formula & space group & theory & result \\
\hline
Ba$_{2}$Sn$_{2}$Ge & C2/m & r²SCAN & cell volume V 686.4 Å³; number of atoms in the cell 20 \\
Mo$_{2}$AuC & P6$_{3}$/mmc & HSE & cell volume V 110.0 Å³; number of atoms in the cell 8 \\
Ti$_{2}$AuNiAl$_{2}$ & P$\bar{6}$m2 & PET-OMat-S (machine-learned potential) & cell volume V 91.70 Å³; number of formula units Z 1 \\
SnGeSi$_{14}$ & P$\bar{4}$2m & PET-MAD-S 1.6 (machine-learned potential) & cell volume V 337.8 Å³; number of formula units Z 1 \\
YSn$_{3}$As$_{4}$ & I4/mmm & r²SCAN & cell volume V (16 atoms) 389.3 Å³ \\
Na$_{2}$AgIn$_{3}$S$_{6}$ & C2/m & PET-OMat-S (machine-learned potential) & cell volume V 507.6 Å³; number of atoms in the cell 24 \\
palladium & - & r²SCAN+SOC & cell volume V 59.78 Å³; number of atoms in the cell 4 \\
TlAgTe2 & I-4m2 & r²SCAN-L & cell volume V (8 atoms) 246.0 Å³ \\
HfNiPd$_{2}$ & P4/mmm & r²SCAN & cell volume V 59.16 Å³; number of atoms in the cell 4; volume per atom 14.79 Å³ \\
orthorhombic strontium tin oxide & Pnma & r²SCAN & cell volume V (Z = 4) 265.1 Å³ \\
SrCaBr2 & R-3m & PET-OMat-S (machine-learned potential) & cell volume V (hexagonal axes, 12 atoms) 513.9 Å³ \\
BaLaMgTaO$_{6}$ & I$\bar{4}$ & HSE & cell volume V (20 atoms) 261.2 Å³ \\
calcium metal & P6$_{3}$/mmc & r²SCAN & cell volume V (4 atoms) 173.2 Å³ \\
La$_{3}$FeAl$_{2}$O$_{9}$ & Cmmm & GGA-PBEsol & cell volume V (30 atoms) 324.5 Å³; volume per atom 10.82 Å³ \\
NbPt3 & P21/m & LAK & cell volume V (Z = 4) 259.8 Å³ \\
Cm$_{6}$ReO$_{12}$ & R$\bar{3}$ & r²SCAN & cell volume V (hexagonal axes, 57 atoms) 840.8 Å³ \\